r2SCAN+rVV10 gives Ba3SnBr2 [Immm, No. 71] a mean Bader basin volume (Ba) of 31.8 Å³, a mean Bader basin volume (Sn) of 62.6 Å³ and a mean Bader basin volume (Br) of 42.6 Å³.